Computed values

[SevenNet-l3i5+D3(BJ) (machine-learned potential)] monoclinic AgBiO2 in P2_1/m: volume of the conventional unit cell (8 atoms) = 143.2 Å³, volume per atom = 17.90 Å³
[PBEsol] monoclinic In3BNP3 in Cm: volume of the conventional unit cell (16 atoms) = 296.4 Å³, volume per atom = 18.53 Å³
[rev-vdW-DF2] B20 CoGe in P2_13: volume of the conventional unit cell = 98.97 Å³, number of formula units Z = 4
[r2SCAN] tetragonal BaAg6Sb2 in P4/mmm: volume of the conventional unit cell (Z = 1) = 211.7 Å³
[r2SCAN+rVV10] tetragonal AgLuF4 in I4_1/amd: volume of the conventional unit cell (24 atoms) = 323.0 Å³
[rev-vdW-DF2] hexagonal Pb2SiC in P-6m2 (remark: doubtful: it relaxed to a cell whose proportions differ from the given one's by over 8%): volume of the conventional unit cell (4 atoms) = 109.7 Å³
[r2SCAN+rVV10] monoclinic Mo4S2TeSe5 in Pm: volume of the conventional unit cell = 247.7 Å³, number of formula units Z = 1
[r2SCAN] tetragonal LaCeAg2O2Te2 in P4mm: volume of the conventional unit cell (8 atoms) = 177.4 Å³, volume per atom = 22.17 Å³